Simulation summary

ZrPbO3 in R-3, +1% uniaxial strain along [0001] by GGA-PBEsol (remark: doubtful: it relaxed to a cell whose proportions differ from the given one's by over 8%) → hole mass (harmonic mean over directions) 1.204 m_e, energy relative to the unstrained cell -0.062 meV/atom, uniaxial stress, positive in tension 0.092 GPa
TiSnO3 in Amm2 by r²SCAN → hole mass (harmonic mean over directions) 0.485 m_e
GaCsSe3 in P21/c, substitutional arsenic impurity at the selenium site (AsSe), site 4e at 0.05 0.68 0.86 by r2SCAN+rVV10 with HSE06 band edges → zero phonon line (electron capture at charge 0) 1.83 eV, relaxation energy (electron capture at charge 0) 1.07 eV, mean phonon energy (electron capture at charge 0) 13 meV, lower bound on the Huang Rhys factor (electron capture at charge 0) 85.1, classical barrier to nonradiative capture (electron capture at charge 0) 0.13 eV, emission peak if radiative (electron capture at charge 0) 0.76 eV
CaO4 in P2/m by GGA-PBEsol → lattice constant a 3.203 Å, lattice constant b 3.216 Å, lattice constant c 6.165 Å, density 2.741 g/cm³, mean distance to the nearest neighbour 1.569 Å, β of the conventional cell 96.78 °
CdSbP in C2 by HSE06 + spin-orbit coupling → undoped conductivity over relaxation time (best conducting, 600 K) 0.015 ×10¹⁸ per Ω m s, undoped conductivity over relaxation time (best conducting, 900 K) 0.25 ×10¹⁸ per Ω m s, undoped conductivity over relaxation time (second, 600 K) 0.0071 ×10¹⁸ per Ω m s, undoped conductivity over relaxation time (second, 900 K) 0.13 ×10¹⁸ per Ω m s, undoped conductivity over relaxation time (third, 600 K) 0.0021 ×10¹⁸ per Ω m s, undoped conductivity over relaxation time (third, 900 K) 0.045 ×10¹⁸ per Ω m s
Zn3Au3Y in R-3 by r²SCAN → colour CIELAB (L*) 83, colour CIELAB (a*) -1, colour CIELAB (b*) 3, colour CIELAB (C*) 4
ScY3O6 in R3 by HSE06+BSE → binding energy of the lowest direct exciton 0.796 eV, energy of the lowest bright exciton 5.591 eV, refractive index at 589 nm with excitons 2.089
C-type Sc2O3, chromium in an interstitial position (Cr_i), in the growth that favours it most by r2SCAN with HSE06 band edges (remark: further charges may be stable) → formation energy with Fermi level in mid gap 1.77 eV
ZrGd3O in Pm-3m by r²SCAN → shear modulus 38.1 GPa, Young's modulus 95.4 GPa, Poisson ratio 0.25, density 8.14 g/cm³, hydrostatic bulk modulus 64.3 GPa, universal anisotropy index 0.85
SnVNbC in P-3m1, 119Sn Mössbauer spectroscopy by r²SCAN → isomer shift against CaSnO3 or SnO2 (Sn) 2.01 mm/s, quadrupole splitting (Sn) 2.24 mm/s, field gradient Vzz (Sn) -27.0 ×10²¹ V/m², field gradient's asymmetry (Sn) 0.00
TcTl2Br2F4 in C2/m by HSE → theoretical least direct gap 3.10 eV
CuPtPdLa2 in P21/m by r²SCAN → formation energy -0.77 eV per atom
Ir3Co7 in Amm2 by r²SCAN → log moment slope with log volume 0.80, hydrostatic bulk modulus 214 GPa
RhRb3F7 in Cm by HSE → theoretical band gap 2.33 eV
Pd8InGa2 in Immm by r²SCAN → electrons per atom (filled shells, Pd 4d) 9.3, band centre from the Fermi level (filled shells, Pd 4d) -2.70 eV, electrons per atom (filled shells, In 5s) 1.1, band centre from the Fermi level (filled shells, In 5s) -6.27 eV, electrons per atom (filled shells, In 5p) 1.9, band centre from the Fermi level (filled shells, In 5p) -3.71 eV
Ca3In in P63/mmc by r²SCAN → reflectance (450 nm) 44 %, reflectance (550 nm) 52 %, reflectance (633 nm) 70 %, reflectance (650 nm) 71 %
CoTi4Si in P4/mcc by r²SCAN → nearest neighbours (Co–Co) 2.49 Å, nearest neighbours (Si–Si) 2.49 Å, nearest neighbours (Ti–Co) 2.52 Å
NiLu2O4 in Cmc21 by r2SCAN+U → volume 11.7 Å³ per atom
Ni2SiO4 in Fd-3m by PBE+U → isotropic shear modulus 96.2 GPa, isotropic Young's modulus 248 GPa, isotropic Poisson's ratio 0.288, elastic constant C11 319 GPa, elastic constant C12 133 GPa, elastic constant C13 133 GPa [expt.: shear modulus = 106 GPa (spinel, single crystal, 298 K), C11 = 366 GPa (spinel, single crystal, 298 K), C12 = 155 GPa (spinel, single crystal, 298 K); Ni2SiO4 (olivine, Pnma): Poisson's ratio = 0.29 (single crystal, 298 K, Hill average of single-crystal constants, Brillouin scattering)]
cubic LaAlO3(110) grown on LaGaO3(001) by r2SCAN+rVV10 → work of separation 3.51 J/m², shortest distance across 1.90 Å, interface dipole -0.03 eV
Zn6Ag6Nd in Immm by r²SCAN → density 8.95 g/cm³, energy above competing phases 8 meV/atom, states at Fermi level 0.35 per eV per atom
SnZn3Rh4 in P4/mmm by r²SCAN → mean Bader basin volume (Rh) 16.6 Å³, mean Bader basin volume (Zn) 10.7 Å³, mean Bader basin volume (Sn) 14.1 Å³
GdFe2 in Fd-3m by PBEsol+DMFT (remark: not the ground state) → largest lasting moment of a d shell in the paramagnet 1.194 μB, largest instantaneous moment of a d shell 2.107 μB, mass enhancement of the quasiparticles 2.610
HgAgSr2 in Amm2 by r²SCAN → volume 32.6 Å³ per atom
bixbyite Y2O3, germanium–vacancy complex (GeY–VY) by HSE (remark: Ge_Y–v_Y(+2) can rearrange into a lower defect; the host may rearrange around Ge_Y–v_Y(+2); a lower state of Ge_Y–v_Y(+2) may be missing; shallow levels aren't counted) → highest stable charge 2 e
Ba4Zr3PbO12 in Im-3m, +0.8% uniaxial strain along [111] by HSE → theoretical band gap 3.94 eV
Sr13Si14O in C2/m, (010) surface plane, terminated by Sr13Si14O over Sr13Si14O by r²SCAN → outer atoms move out from slab middle (O) 0.03 Å
CaC2 in I4/mmm, missing carbon atom (VC), in the growth that favours it most by r2SCAN with HSE06 band edges → formation energy with Fermi level in mid gap 2.55 eV
Ti4PdZn in P4/mmm by r²SCAN → superconducting gap 0.056 meV, London penetration depth 65 nm, coherence length 880 nm, Sommerfeld coefficient with phonon enhancement 14 mJ/(K² mol of formula units), states of both spins at Fermi level 0.72 per eV per atom, plasma energy 3.6 eV
Gd2VO8As in I-4m2, at 300 K by r²SCAN → lattice thermal conductivity 8.3 W/(m K), isotopically pure lattice thermal conductivity 8.4 W/(m K), lattice thermal conductivity in 100 nm grains 5.4 W/(m K), lattice thermal diffusivity 3.7 mm²/s, isochoric heat capacity 2.26 MJ/(m³ K), heat capacity weighted anharmonic linewidth percent of frequency 1.6
C14H13N3O4S2 in P-1 by r2SCAN+rVV10 → formation energy -0.21 eV per atom
PdCa2F6 in Cmce by r²SCAN → rms displacement at 298 K (Ca, a) 0.085 Å, rms displacement at 298 K (Ca, b) 0.083 Å, rms displacement at 298 K (Ca, c) 0.083 Å, rms displacement at 298 K (Pd, a) 0.069 Å, rms displacement at 298 K (Pd, b) 0.082 Å, rms displacement at 298 K (Pd, c) 0.082 Å